{"formula": "TaSbO₅", "sg": "Amm2", "xc": "DFT-PBE", "cell volume [Å³]": 197.6, "number of atoms in the cell": 14, "volume per atom [Å³]": 14.11}
{"formula": "HgCdSe₂", "sg": "P4/mmm", "xc": "DFT-HSE06", "unit cell volume [Å³]": 93.01, "number of atoms in the cell": 4, "volume per atom [Å³]": 23.25}
{"formula": "Ce2TeS", "sg": "P4/mmm", "xc": "DFT-PBEsol", "conventional cell volume [Å³]": 105.9, "number of formula units Z": 1, "volume per atom [Å³]": 26.46}
{"formula": "PF4", "sg": "P1", "xc": "r2SCAN+D3(BJ)", "volume of the conventional unit cell (Z = 2) [Å³]": 142.3}
{"formula": "SnNbSc", "sg": "P4/nmm", "xc": "r2SCAN+rVV10", "unit cell volume [Å³]": 128.5, "number of atoms in the cell": 6, "volume per atom [Å³]": 21.42}
{"formula": "Ir₂CsB₂", "sg": "I4/mmm", "xc": "r2SCAN+rVV10", "unit cell volume [Å³]": 181.6, "number of formula units Z": 2}
{"formula": "InCoFeTi", "sg": "F4̄3m", "xc": "PET-OMat-S (machine-learned potential)", "unit-cell volume (Z = 4) [Å³]": 222.9, "volume per atom [Å³]": 13.93}
{"formula": "Al₄CuIr", "sg": "I422", "xc": "DFT-r2SCAN", "cell volume [Å³]": 180.0, "number of atoms in the cell": 12}
{"formula": "Ni₄PtCo₂Fe", "sg": "P4̄m2", "xc": "EAM (force field)", "unit cell volume (Z = 1) [Å³]": 90.29}
{"formula": "NbTi₂Zr₂N₅", "sg": "Immm", "xc": "SevenNet-l3i5 (machine-learned potential)", "conventional cell volume [Å³]": 220.2, "number of formula units Z": 2, "volume per atom [Å³]": 11.01}
{"formula": "CsSi₃As₃", "sg": "Pmn2₁", "xc": "r2SCAN+rVV10", "unit cell volume (Z = 2) [Å³]": 378.8, "volume per atom [Å³]": 27.06}
{"formula": "AgTlTe", "sg": "Pnma", "xc": "r2SCAN+rVV10", "unit cell volume [Å³]": 332.3, "number of formula units Z": 4, "volume per atom [Å³]": 27.69}